| Compound | Symmetry | Case | Functional | Remark | Result |
|---|---|---|---|---|---|
| K$_5$Pr$_4$Si$_4$O$_{16}$F | I$\bar{4}$ | - | r²SCAN | signs depend on the cell's orientation | SHG coefficient d$_{31}$ -0.18 pm/V; SHG coefficient d$_{14}$ 0.05 pm/V |
| AgBi$_3$ | R$\bar{3}$m | - | r2SCAN+rVV10 | - | formation energy per atom 0.13 eV per atom |
| Pt$_2$NiAl$_3$ | R3m | Ga substitutional on Al (GaAl) (site 1 of 3), 1/12 substitution | HSE | - | density of states within about 0.4 eV of the Fermi energy 0.355 states/eV per atom |
| Sn3B3O7F | Pna21 | - | r²SCAN | - | mean atomic volume 15.8 A^3/atom |
| TiOsP | P$\bar{6}$2m | - | r²SCAN | - | mean atomic volume 13.8 A^3/atom |
| copper aluminate spinel | - | W substitutional on Al (WAl), 1/16 substitution | DFT-LDA | - | density of states within about 0.4 eV of the Fermi energy 0.493 states/eV per atom; spin polarization P close to the Fermi level -49.19 %; cell spin magnetic moment 4.726 μ_B; largest on-site spin moment 0.457 μ_B |
| Sr$_2$SiO$_4$ (strontium orthosilicate) | P2$_1$/m | - | HSE | - | theoretical lowest direct band-gap energy E$_{dir}$ 6.167 eV |
| Tl$_4$HgF$_4$ | I4/m | - | HSE | - | theoretical smallest direct gap 3.18 eV; theoretical fundamental gap including spin–orbit effects 2.34 eV; theoretical min. direct gap (incl. SOC) 3.07 eV |
| CrPu(BO$_3$)$_2$ | R$\bar{3}$ | - | r2SCAN+U | - | mean atomic volume 10.8 A^3/atom |
| ZnGa$_8$Al$_6$ | P$\bar{3}$ | - | r²SCAN | - | width of the hyperbolic frequency range 0.00 eV; average interband contribution to Im(ε) in the 800–2500 nm range 91 |
| Tl$_3$HSe$_2$O$_8$ | C2/m | - | r²SCAN | - | V$_{zz}$(H) -0.36 ×10²¹ V/m²; η$_Q$(H) 0.51; H NQCC (absolute value) 0.025 MHz; highest-frequency H NQR line 0.022 MHz; V$_{zz}$(Se) 6.02 ×10²¹ V/m²; η$_Q$(Se) 0.17 |
| tetragonal bismuth oxytelluride (103) grown on cubic indium phosphide (110) | - | - | r2SCAN+rVV10 | - | ideal work of separation 0.68 J/m²; closest atomic contact across the interface 2.22 angstrom |
| ReO3-type calcium hexafluorozirconate | - | - | r²SCAN | - | E_above_hull 38 meV atom⁻¹; cohesive energy of the solid 5.74 eV per atom; theoretical density 2.62 g/cm³ |
| OsIBr$_3$ | Cc | - | r2SCAN+rVV10 | - | formation energy per atom -0.11 eV per atom |
| AuPuF6 | P-1 | - | r²SCAN | - | mean atomic volume 13.3 A^3/atom |
| trigonal ditantalum nitride (11$\bar{2}$$\bar{1}$) grown on cubic lead sulfide (110) | - | - | r2SCAN+rVV10 | - | closest atomic contact across the interface 2.44 angstrom |